DFT results

| compound | symmetry | theory | result |
|---|---|---|---|
| orthorhombic Co4Pd3Cu | No. 71 | MACE-MPA-0 (machine-learned potential) | volume of the unit cell (16 atoms) 207.3 Å³ |
| Ti2TaCo | P4/mmm | PBEsol | cell volume 59.06 Å³; number of formula units Z 1 |
| tetragonal SrPbBi2 | No. 123 | r2SCAN+SOC | unit cell volume (Z = 1) 130.2 Å³ |
| triclinic Sc2InAl2N5 | No. 2 | PBEsol | unit cell volume 208.7 Å³; number of formula units Z 2 |
| Rb2TiCl2I4 | C2/m | PET-OMat-S (machine-learned potential) | unit cell volume 708.9 Å³; number of formula units Z 2; volume per atom 39.38 Å³ |
| tetragonal LaFe2Ge2 | No. 139 | PBEsol | unit cell volume 167.7 Å³; number of atoms in the cell 10 |
| tetragonal Ni4GeSi3 | No. 99 | r2SCAN | unit cell volume (8 atoms) 94.08 Å³ |
| rhombohedral RbBa2O6At | No. 148 | r2SCAN+D3(BJ)-ATM | volume of the conventional unit cell (hexagonal axes, 30 atoms) 545.9 Å³ |
| monoclinic Rb3Ce2AcS6 | No. 12 | r2SCAN+rVV10 | volume of the conventional unit cell 733.7 Å³; number of formula units Z 2 |
| Fe6PdPt3Ni4 | P1 | r2SCAN | unit-cell volume (Z = 1) 177.5 Å³ |
| BaPtO3 | P63mc | HSE06 | volume of the conventional unit cell 157.1 Å³; number of atoms in the cell 10 |
| monoclinic TaNb2CO2 | No. 8 | PBE | cell volume 136.7 Å³; number of atoms in the cell 12; volume per atom 11.39 Å³ |
| orthorhombic Zn2Cd2S2SeTe | No. 39 | PBEsol | unit-cell volume 791.9 Å³; number of formula units Z 4 |
| orthorhombic Ba3MoN3 | No. 63 | r2SCAN | volume of the unit cell (28 atoms) 627.0 Å³ |
| monoclinic La6Si2PBr3 | No. 12 | r2SCAN+rVV10 | volume of the unit cell (Z = 2) 712.1 Å³ |
| tetragonal BaMgZnSn2 | No. 119 | r2SCAN | unit cell volume (Z = 2) 276.9 Å³; volume per atom 27.69 Å³ |
| trigonal MgZnS2 | No. 156 | rSCAN | unit cell volume 84.08 Å³; number of atoms in the cell 4 |
| cubic Ti | No. 225 | PBEsol | unit cell volume 66.70 Å³; number of atoms in the cell 4 |
| tetragonal HfSiS | No. 129 | PBEsol | unit cell volume 96.95 Å³; number of formula units Z 2; volume per atom 16.16 Å³ |
| orthorhombic Pb4SSe3 | No. 65 | PET-OMat-S (machine-learned potential) | unit-cell volume 468.4 Å³; number of formula units Z 2 |
| orthorhombic PdGaF7 | No. 63 | r2SCAN+rVV10 | volume of the conventional unit cell (Z = 4) 478.1 Å³; volume per atom 13.28 Å³ |
| orthorhombic Cs2IrH5 | No. 42 | r2SCAN | volume of the unit cell 732.5 Å³; number of atoms in the cell 32; volume per atom 22.89 Å³ |
| Pd7Cu | Fm-3m | r2SCAN | volume of the conventional unit cell (Z = 4) 467.6 Å³; volume per atom 14.61 Å³ |
| trigonal ScAgS2 | No. 156 | MS-PBEl | unit cell volume (4 atoms) 85.35 Å³; volume per atom 21.34 Å³ |